Calculated properties

Formula & Symmetry & Case & Method & Result \\
\hline
RhPtBi4 & P21/c & - & r2SCAN+rVV10 & volume per atom 24.8 Å³ per atom \\
CaAl$_{2}$As$_{2}$O$_{7}$ & R32, No. 155 & at 600 kelvin & r²SCAN & cubic force at classical thermal amplitudes (% of harmonic) 21; four-phonon scattering as a percentage of all scattering of heat-carrying phonons 16; percentage of lattice thermal conductivity from wave-like tunnelling 16 \\